Simulation summary

Formula	Space group	Method	Result
Bi4MgS7	Cm	r2SCAN+rVV10	electron effective mass along b 0.15 mₑ; electron effective mass along a 0.25 mₑ; electron effective mass perpendicular to the ab plane 10 mₑ
K2HfBr6	P21/c	r2SCAN+rVV10	electron mass 2° off the ab-plane normal 2.6 mₑ; electron effective mass along b 3.4 mₑ; electron effective mass me* at 2° from a 3.7 mₑ
monoclinic BaTiGeO5	#15	DFT (r2SCAN)	conduction-band effective mass at 4° from the c axis 0.81 mₑ; electron effective mass along b 2.7 mₑ; me* at 4° from the (100) plane normal 4.1 mₑ
rhombohedral K2TiTeO6	#146	DFT (r2SCAN)	electron effective mass in the ab plane 0.70 mₑ
Ba2FeInO5	Cmc21	r2SCAN+U	electron effective mass along b 0.64 mₑ; electron effective mass along a 1.0 mₑ; conduction-band effective mass along c 1.3 mₑ
SrLaSe2F	P4/nmm	r2SCAN+rVV10	electron effective mass in the ab plane 0.30 mₑ
triclinic C7H13N3O3	#2	r2SCAN+rVV10	electron m* at 20° relative to [011] 2.1 mₑ; electron effective mass at 20° from the b axis 5.5 mₑ; me* at 10° from the (100) plane normal 12 mₑ
triclinic Na5H7S4O18	#2	DFT (r2SCAN)	electron m* at 12° relative to [011] 0.53 mₑ; electron m* at 25° relative to [1−10] 0.54 mₑ; electron m* at 17° relative to [11−1] 0.55 mₑ
orthorhombic strontium tin sulfide Sr2SnS3	#71	r2SCAN+rVV10	electron effective mass along b 0.079 mₑ; electron effective mass along a 1.8 mₑ; conduction-band effective mass along c 6.6 mₑ
monoclinic Cs2MoBr4Cl2	#12	r2SCAN+U+rVV10	conduction-band effective mass along c 1.7 mₑ; conduction-band effective mass along the bc-plane normal 7.0 mₑ; electron effective mass along b 20 mₑ
monoclinic copper chromium hafnium sulfide CuCrHfS4	#3	DFT (r2SCAN)	conduction-band effective mass at 16° from the c axis 1.0 mₑ; electron effective mass along b 1.1 mₑ; me* at 16° from the (100) plane normal 1.9 mₑ
rhombohedral YAsO3	#148	r2SCAN+rVV10	electron effective mass in the ab plane 1.1 mₑ; conduction-band effective mass along c 1.2 mₑ
orthorhombic zinc cobalt rhodium oxide ZnCoRhO4	#74	r2SCAN+U	electron effective mass along b 0.72 mₑ; conduction-band effective mass along c 0.82 mₑ; electron effective mass along a 0.97 mₑ
rhombohedral Y4Si3S12	#161	DFT (r2SCAN)	electron effective mass in the ab plane 5.7 mₑ; conduction-band effective mass along c 0.65 mₑ
triclinic C13H10BrNO2	#2	r2SCAN+rVV10	electron mass 19° off the ab-plane normal 2.8 mₑ; electron effective mass me* at 14° from a 8.8 mₑ; electron effective mass at 16° from the normal to the ac plane 15 mₑ
orthorhombic magnesium tin bromide MgSn3Br8	#21	r2SCAN+rVV10	conduction-band effective mass along c 0.20 mₑ; electron effective mass along a 0.23 mₑ; electron effective mass along b 2.2 mₑ